Calculated properties

| crystal | space group | method | remark | result |
|---|---|---|---|---|
| Nb14WRh | Cmmm | DFT-r2SCAN | - | energy above hull (E_hull) 13 meV atom⁻¹; cohesive energy of the solid 6.55 eV atom⁻¹; density of states at the Fermi level 0.95 per eV per atom; band-structure Sommerfeld coefficient γ_band 36.0 mJ/(mol K²); crystal density 9.40 g/cc; formation energy E_f calculated with spin–orbit coupling (SOC) -0.082 eV atom⁻¹ |
| CoVO4 | Cmcm | r²SCAN+U | - | phonon entropy at 50 K 2.4 J/(mol K); phonon entropy at 100 K 13.8 J/(mol K); phonon entropy at 200 K 49.8 J/(mol K); phonon entropy at 298 K 85.2 J/(mol K); phonon entropy at 600 K 168.6 J/(mol K); phonon entropy at 1000 K 240.0 J/(mol K) |
| Hf3FeN | Cmcm | DFT-r2SCAN | - | energy above hull (E_hull) 32 meV atom⁻¹; cohesive energy of the solid 6.58 eV atom⁻¹; density of states at the Fermi level 0.57 per eV per atom; band-structure Sommerfeld coefficient γ_band 6.65 mJ/(mol K²); crystal density 12.88 g/cc; formation energy E_f calculated with spin–orbit coupling (SOC) -0.878 eV atom⁻¹ |
| WPdNi2Ge2 | P4mm | PBEsol+DMFT | - | electronic specific heat coefficient Cel/T 10.494 mJ/(mol K²) |
| CsCl-type IrGa | - | DFT-PBEsol | doubtful: the result may have an error that comes from the set-up or the analysis | constant-pressure heat capacity (Cp) at 300 K 48.58 J/(mol K); absolute entropy at 298.15 K 70.50 J/(mol K) |
| Ta6InSb | Pm-3 | DFT-r2SCAN | - | energy above hull (E_hull) 66 meV atom⁻¹; cohesive energy of the solid 6.64 eV atom⁻¹; density of states at the Fermi level 1.24 per eV per atom; band-structure Sommerfeld coefficient γ_band 23.36 mJ/(mol K²); crystal density 14.85 g/cc; formation energy E_f calculated with spin–orbit coupling (SOC) -0.058 eV atom⁻¹ |
| V4W4Mo3 | C2/m | DFT-r2SCAN | - | energy above hull (E_hull) 12 meV atom⁻¹; cohesive energy of the solid 6.23 eV atom⁻¹; density of states at the Fermi level 0.52 per eV per atom; band-structure Sommerfeld coefficient γ_band 13.6 mJ/(mol K²); crystal density 12.47 g/cc; formation energy E_f calculated with spin–orbit coupling (SOC) -0.094 eV atom⁻¹ |
| Sr6RhIr | Amm2 | r²SCAN+rVV10 | - | energy above hull (E_hull) 31 meV atom⁻¹; cohesive energy of the solid 3.28 eV atom⁻¹; density of states at the Fermi level 0.61 per eV per atom; band-structure Sommerfeld coefficient γ_band 11.44 mJ/(mol K²); crystal density 4.71 g/cc; formation energy E_f calculated with spin–orbit coupling (SOC) -0.130 eV atom⁻¹ |